When monoclinic Ba1 Se6 Ta2 (C2/m) is calculated with PET-MAD-S 1.6 (machine-learned potential), the unit cell volume is 551.3 Å³ and the number of atoms in the cell is 18. When monoclinic Ag1 Ba1 Te3 Y1 (C2/m) is calculated with r²SCAN+rVV10, the unit cell volume is 793.4 Å³, the number of formula units Z is 4 and the volume per atom is 33.06 Å³. We ran PET-OMat-S (machine-learned potential) on monoclinic C1 Si2 (C2/m) and found that its unit cell volume (12 atoms) is 161.1 Å³ and its volume per atom is 13.43 Å³. We ran rVV10 on HfSnPtS6 (P3m1) and found that its unit cell volume (Z = 1) is 196.6 Å³. When Fe5Pt2PdNi2 (P4/mmm) is calculated with PET-OMat-S (machine-learned potential), the unit cell volume (Z = 1) is 127.0 Å³. When trigonal Ba1 Ir1 O6 Sn1 (P312) is calculated with LDA (remark: not the ground state; doubtful), the unit cell volume is 135.3 Å³, the number of atoms in the cell is 9 and the volume per atom is 15.04 Å³. When trigonal Al2 Bi3 In1 (P3m1) is calculated with LDA, the unit cell volume is 150.2 Å³, the number of atoms in the cell is 6 and the volume per atom is 25.03 Å³. We ran r²SCAN+rVV10 on tetragonal O4 Pb1 Zr1 (P4̄2₁m) and found that its unit cell volume (12 atoms) is 147.4 Å³.